Computed values

Ti4C (I4_1/amd) was studied in PET-OMAD-S (machine-learned potential), where its lowest q = 0 optical phonon frequency ν_opt (minus sign if imaginary) equals 67.13 cm-1. Zr2VMo (R-3m) was studied in rev-vdW-DF2 (remark: doubtful: it includes the strain energy of another functional's geometry), where its formation energy from the elements equals 0.1 eV per atom.